r2SCAN run on zirconium oxide Zr5O2 (C2/c, #15) finished: phonon-limited resistivity at 300 K along the most conductive direction (r2SCAN) = 57.37 μΩ·cm